Crystal; Symmetry; System; Theory; Remark; Result
monoclinic PuPbLi2Se4; P2/m, no. 10; -; DFT (r2SCAN); -; magnetic moment 0.00 μB/atom
amorphous Y0.9Be0.1O1.45 on GaN; -; -; dielectric-dependent PBE0; a learned potential made the glass; calculated insulator gap 5.718 eV
tetragonal ZrThGe2O8; I-4m2, no. 119; -; hybrid DFT (HSE06); -; "calculated least direct gap 5.82 eV; calculated band gap with spin-orbit coupling 5.34 eV; calculated least direct gap with spin-orbit coupling 5.57 eV"
monoclinic ReLi5O6; C2/m, no. 12; -; DFT (r2SCAN); -; "rms displacement at 298 K (O, a) 0.077 Å; rms displacement at 298 K (O, b) 0.076 Å; rms displacement at 298 K (O, c) 0.078 Å"
Fd-3m Si(111) on P-3m1 Ba5Nb4O15(0001); -; -; r2SCAN+rVV10; -; shortest distance across 3.29 Å
cubic InAl3As4; P-43m, no. 215; -; BLYP; -; volume 26.0 Å³/atom
tetragonal PdFe2Hf3; P4/mmm, no. 123; -; DFT (r2SCAN); -; "unscreened plasma energy of free electrons 4.78 eV; least unscreened plasma energy over polarisations 4.49 eV; lowest plasmon 13.74 eV; sunlight absorbed by an opaque piece 45 %; daylight through a 10 nm film 26 %; width of hyperbolic range 0.00 eV"
FeRh5Ga4; P4/mmm; (110) surface, 8.4 Å film; BEEF-vdW; -; "density of states within about 0.2 eV of the Fermi level 0.505 states/eV per atom; spin polarisation near the Fermi level -10.85 %; largest spin moment on one atom 3.204 μB"
LN-type zinc tin trioxide; -; O-site Cl (Cl_O), under the most favorable growth conditions for the defect; r2SCAN with HSE06 band edges; further charges may be stable; formation energy with Fermi level at valence band top (charge 0) 2.51 eV
triclinic CuSb6O16S2; P-1, no. 2; -; r2SCAN+rVV10; -; "elastic constant (C44) 15.4 GPa; elastic constant (C55) 20.0 GPa; elastic constant (C66) 34.6 GPa; elastic constant (C14) -2.7 GPa; elastic constant (C15) -6.9 GPa; elastic constant (C16) -4.1 GPa"
TlSrAlF6; Imma; -; r2SCAN shifted to the HSE06 gap; -; "refractive index at long wavelengths 1.55; electronic permittivity 2.41; refractive index at 589 nm 1.57; birefringence at long wavelengths 0.008; birefringence at 589 nm 0.010; Abbe number 50"
monoclinic V2TiS6; C2/m, no. 12; -; r2SCAN+SOC; -; spin magnetisation 0.14 T
tetragonal Pt8Ni4Y; I4/mmm, no. 139; -; DFT (r2SCAN); -; "magnetisation 0.34 T; spin polarisation at Fermi level -68 %"
orthorhombic ZrRb2As2; Ibam, no. 72; -; r2SCAN+rVV10; -; "quadrupole coupling size (Zr) 42.9 MHz; highest NQR line (Zr) 12.8 MHz; field gradient Vzz (As) 9.83 ×10²¹ V/m²; field gradient's asymmetry (As) 0.28; quadrupole coupling size (As) 73.9 MHz; highest NQR line (As) 37.4 MHz"
orthorhombic SnSb2Te4; Cmcm, no. 63; -; r2SCAN+rVV10; -; "nearest neighbours (Sn–Te) 2.95 Å; nearest neighbours (Sb–Te) 2.97 Å"
tetragonal BeCd3N2O; P4/mmm, no. 123; -; DFT (r2SCAN); -; volume 13.0 Å³/atom